According to r²SCAN+rVV10, C₁₈H₁₃ClN₂O (space group P1̄, triclinic) has a magnitude of the Cl quadrupole coupling constant of 69.1 MHz and a highest zero-field quadrupole resonance frequency of the Cl nuclei of 34.6 MHz.
According to r2SCAN, Nb₅B₆ (space group Cmmm, orthorhombic) has an rms vibrational amplitude of niobium along a single axis at T = 298 K of 0.044 Å and an rms vibrational amplitude of boron along a single axis at T = 298 K of 0.061 Å.
At the r²SCAN+SOC level, LaLu₂Ag (space group P4mm, tetragonal) shows an electronic density of states near the Fermi level (within about 0.4 eV) of 1.268 states/eV per atom.
According to r²SCAN+rVV10, orthorhombic Ru₅Si₃(010)/cubic NaBr(100) (remark: this method failed a lab check: work of separation) has an interfacial work of separation of 0.635 J/m².